First-principles data

compound  symmetry  functional  magnetic moment per atom [μ_B/atom]
GdRhIn  P-62m  r2SCAN  0.00
ordered Sr₀.₅Ca₀.₅Ni₅  Pmmm  r2SCAN  0.43
Co₁₀NiPtAl₄  Imm2  SOGGA  0.81
LaCu2Ga2  P4/nmm  r2SCAN  0.00
La₄CAs  C2/c  r2SCAN  0.13
YNiSb  F-43m  r2SCAN  0.00
Zn7P10  Fdd2  r2SCAN+rVV10  0.00
V₂Pd₃Au₃  Fmmm  HSE06  0.69
Pb₂TiO(AsO₄)₂  C2/c  r2SCAN  0.00
CoCuSi₄  R-3m  r2SCAN  0.00
RePt₂  Immm  r2SCAN  0.00
rhombohedral Sb  R-3m  optB86b-vdW  0.00